DFT results

Crystal  Space group  Functional  Computed difference between the minimum direct gap and the fundamental gap with the optimally tuned hybrid functional [eV]
NbTaAg2O6  R3  an optimally tuned hybrid (PBE-based, with a spin-orbit correction)  0.05
BeZnTe2  Pna21  an optimally tuned hybrid (PBE-based, with a spin-orbit correction)  0.00